crystal & space group & functional & result \\
\hline
Pb$_{3}$CdTe$_{4}$ & No. 166 & PBEsol & cell volume per atom 31.7 Å^3/atom \\
ZnPtTe$_{2}$Br$_{2}$ & No. 156 & HSE06 & computed bandgap energy 0.82 eV \\
NbSCl & No. 160 & HSE06 & computed E$_{g}$^dir 1.16 eV \\
TiSnO$_{3}$ & No. 148 & a calculation of effective masses (r2SCAN on HSE06's structure, without spin-orbit coupling) & m$_{h}$* along the lightest direction 0.47 m₀; hole effective mass in the heaviest direction 0.68 m₀; splitting between the top two valence bands at the VBM 2.08 eV; minimum energy separation to the next conduction band for states near the CBM 0.06 eV; closest approach in energy of the top valence band to the next lower band around the VBM 1.95 eV; energy separation between the CBM and the opposite-spin conduction band edge 0.00 eV \\
Cu2InGaO4 & R-3m & LDA & cell volume per atom 12.1 Å^3/atom \\
scheelite-type KTcO$_{4}$ & - & r2SCAN+rVV10 & total magnetic moment per atom 0.00 μB per atom \\
ReTe$_{2}$ & No. 2 & rev-vdW-DF2 & total magnetic moment per atom 0.00 μB per atom \\
Sr$_{2}$AlRuO$_{6}$ & No. 225 & r2SCAN & magnetic polarization J 0.00 T; energy of the lowest non-ferromagnetic order relative to the ferromagnetic state -81.5 meV per magnetic atom \\
Th(SO$_{4}$)(TeO$_{3}$) & No. 14 & r2SCAN & density 5.76 g/cc; energy above the lowest-energy combination of other phases 33 meV per atom; cohesive energy E$_{c}$ 5.30 eV atom⁻¹ \\
RbPbCl3 & Pnma & r2SCAN+rVV10 & formation energy per atom -1.80 eV atom⁻¹ \\
BaBeSi & No. 194 & HSE06 & computed bandgap energy 0.00 eV \\
Fe3ZnAl2 & C2/m & r2SCAN & largest local moment 2.64 μ_B; magnetic polarization J 0.00 T; absolute DOS spin polarization at E$_{F}$ 0.0 %; energy of the lowest non-ferromagnetic order relative to the ferromagnetic state -91 meV per magnetic atom \\